Calculated properties

Gd2O6Te in P2_12_12_1, no. 19 by r2SCAN meta-GGA => cell volume V 492.1 Å³, number of formula units Z 4